DFT results

formula, symmetry, theory, conventional cell volume (10 atoms) [Å³]
tetragonal Rh₂USi₂, P4/nmm, PET-OMat-S (machine-learned potential), 165.0